DFT results

LDA gives ZrTiSi4 [C2/m] a conventional cell volume of 357.0 Å³ and a number of formula units Z of 4.
MACE-MPA-0 (machine-learned potential) gives MnFe3Al2 [Cmmm] a conventional cell volume of 141.0 Å³ and a number of atoms in the cell of 12.